Calculated properties

Task: estimate the r²SCAN result for hilgardite-type Ba$_{2}$B$_{5}$O$_{9}$Cl.
Answer: electron effective mass 0.78 m_e

Q: What does r²SCAN give for rhombohedral LaAl$_{3}$(BO$_{3}$)$_{4}$ in R32?
A: The electrons per atom (filled shells, B 2p) is 1.0, the band centre from the valence band top (filled shells, B 2p) is -4.85 eV, the electrons per atom (filled shells, O 2p) is 5.0 and the band centre from the valence band top (filled shells, O 2p) is -3.15 eV.

Task: estimate the HSE result for a native O interstitial in monoclinic Li$_{2}$B$_{6}$O$_{9}$F$_{2}$ in Cc.
Answer: transition level above valence band (+1/0) 1.59 eV, transition level below conduction band (+1/0) 6.53 eV, transition level above valence band (0/-1) 3.15 eV and transition level below conduction band (0/-1) 4.96 eV

Q: What does GGA-PBEsol give for orthorhombic Y$_{2}$CuGe$_{6}$ in Amm2?
A: The formation energy is -0.50 eV/atom.

Q: What does r²SCAN give for monoclinic Mg$_{3}$In$_{4}$Sn$_{4}$ in C2/m?
A: The interband ε2 (0.5 eV) is 189, the interband ε2 (0.75 eV) is 109, the interband ε2 (1 eV) is 69, the interband ε2 (1.25 eV) is 43, the interband ε2 (1.5 eV) is 28 and the interband ε2 (2 eV) is 16.

Task: estimate the LDA result for orthorhombic Li$_{2}$SnO$_{3}$ in Cmmm (uniaxial strain ε = +2.4% along [100]).
Answer: lowest optical phonon at the zone centre (negative if imaginary) 200.2 cm⁻¹

Task: estimate the r²SCAN result for rhombohedral IrO$_{3}$ in R-3c.
Answer: magnetic moment 0.00 μB/atom

Q: What does r²SCAN give for tetragonal Y$_{2}$CrGaC in P4/mmm?
A: The field gradient Vzz (Y) is -14.9 ×10²¹ V/m², the field gradient's asymmetry (Y) is 0.28, the field gradient Vzz (Cr) is -15.6 ×10²¹ V/m², the field gradient's asymmetry (Cr) is 0.00, the quadrupole coupling size (Cr) is 56.5 MHz and the highest NQR line (Cr) is 28.2 MHz.

Task: estimate the r²SCAN result for Al$_{2}$O$_{3}$-Ta$_{2}$O$_{5}$-SiO$_{2}$ glass (molar ratio 38.1:31.4:30.5) (remark: a learned potential made the glass).
Answer: calculated gap with tail states 3.853 eV

Q: What does r²SCAN give for AgBi4F13 in I-4?
A: The volume is 13.9 Å³/atom.

Q: What does r²SCAN+rVV10 give for triclinic C$_{19}$H$_{3}$Cl$_{9}$N$_{2}$S$_{2}$ in P-1?
A: The electrons per atom (filled shells, S 3p) is 3.8, the band centre from the valence band top (filled shells, S 3p) is -3.64 eV, the electrons per atom (filled shells, Cl 3p) is 5.0 and the band centre from the valence band top (filled shells, Cl 3p) is -3.61 eV.

Task: estimate the r²SCAN shifted to the HSE06 gap result for orthorhombic LiCdPaS$_{4}$ in Imma.
Answer: refractive index at long wavelengths 2.39, electronic permittivity 5.72, refractive index at 589 nm 2.58, birefringence at long wavelengths 0.173, birefringence at 589 nm 0.234 and onset of direct absorption at 1 per μm 2.72 eV

Q: What does SevenNet-l3i5 (machine-learned potential) give for Pd substituting for Cu in cubic ScAuCuGa in F-43m (substituted fraction x = 1/8)?
A: The substitution energy is -1.01 eV.

Task: estimate the r²SCAN+D3(BJ) result for alpha-KrF$_{2}$.
Answer: volume 18.3 Å³/atom

Task: estimate the r²SCAN+rVV10 shifted to the HSE06 gap result for hexagonal RbAs$_{4}$O$_{6}$F in P6/mmm.
Answer: refractive index at long wavelengths 1.79, electronic permittivity 3.22, refractive index at 589 nm 1.83, birefringence at long wavelengths 0.117, birefringence at 589 nm 0.130 and Abbe number 31

Q: What does r²SCAN + SOC give for orthorhombic AgTiF$_{5}$ in Immm?
A: The undoped Seebeck coefficient (a, 900 K) is -977 μV/K, the undoped Seebeck coefficient (b, 900 K) is -684 μV/K and the undoped Seebeck coefficient (c, 900 K) is 1157 μV/K.

Task: estimate the r²SCAN with HSE06 band edges result for Si vacancy in La2Ti2SiO9 in C2/m.
Answer: zero phonon line (electron capture at charge 0) 2.31 eV, relaxation energy (electron capture at charge 0) 1.18 eV, mean phonon energy (electron capture at charge 0) 115 meV, classical barrier to nonradiative capture (electron capture at charge 0) 0.27 eV, emission peak if radiative (electron capture at charge 0) 1.13 eV and emission width at 300 K (electron capture at charge 0) 0.88 eV

Q: What does r²SCAN+rVV10 with HSE06 band edges give for cubic K$_{2}$SnCl$_{6}$(111) deposited on rhombohedral RbTmS$_{2}$(0001) (remark: 4f levels left out)?
A: The valence offset (film less substrate) is -3.19 eV and the conduction offset (film less substrate) is -2.67 eV.

Q: What does r²SCAN+U give for triclinic Sr$_{2}$Co$_{2}$O$_{5}$ in P1?
A: The electron density of states mass is 1.4 m_e, the effective density of conduction states at 300 K is 4.3e+19 per cm³, the distance to the next conduction band of its spin is 1.33 eV, the distance to the conduction bottom of the other spin is 0.55 eV, the hole mass is 5.7 m_e and the hole density of states mass is 2.8 m_e.

Task: estimate the r²SCAN + SOC result for free carriers (electrons) in sulvanite-type Cu$_{3}$VSe$_{4}$ (remark: The undoped crystal's own electrons and holes change the coefficient by 10 μV/K or more up to 10¹⁹ per cm³ at 900 K, and the second set's often at heavier doping and lower temperature too. Those values, of which some even have their sign reversed, hang on the gap, and on giving electrons and holes the same relaxation time. r2SCAN usually makes a gap too narrow. HSE06 gives these bands a gap of 1.69 eV).
Answer: Seebeck coefficient at 300 K (doping 1e+18 per cm³) -672 μV/K, Seebeck coefficient at 300 K (doping 1e+19 per cm³) -474 μV/K, Seebeck coefficient at 300 K (doping 1e+20 per cm³) -280 μV/K and Seebeck coefficient at 300 K (doping 1e+21 per cm³) -115 μV/K

Q: What does r²SCAN+rVV10 give for orthorhombic RbZr$_{2}$SeS$_{3}$ in Cmcm?
A: The bulk modulus is 37 GPa.

Q: What does DD-r²SCANH+SOC give for monoclinic CsRbK$_{2}$Pt$_{2}$Te$_{4}$ in C2 ((010) in-plane biaxial strain of -1%)?
A: The calculated smallest direct gap is 2.390 eV.

Task: estimate the r²SCAN result for hexagonal ZrRhSn in P-62c.
Answer: unscreened plasma energy of free electrons 1.94 eV, least unscreened plasma energy over polarisations 1.03 eV, lowest plasmon 16.05 eV, sunlight absorbed by an opaque piece 47 %, daylight through a 10 nm film 17 % and width of hyperbolic range 0.00 eV

Task: estimate the r²SCAN+rVV10 result for monoclinic CsHgBr$_{3}$ in C2/c.
Answer: distance to the next valence band 0.05 eV